formula  space group  method  unscreened Drude ħω_p [eV]  unscreened plasma energy (minimum over polarisation directions) [eV]  energy of the lowest plasmon mode [eV]  localized surface plasmon resonance quality factor −ε1/ε2 at 633 nm  solar absorptance of an opaque sample [%]  visible light transmittance of a 10 nm film [%]
tetragonal Sc-Mg-Ag compound ScMg2Ag  I4/mmm, no. 139  r2SCAN  4.03  3.41  11.32  0.52  36  32